DFT results

Within vdW-DF-C09, Ta4NbMo5 (P4/mmm) (remark: doubtful: it includes the strain energy of another functional's geometry) is found to have a ΔHf of -0.18 eV atom⁻¹.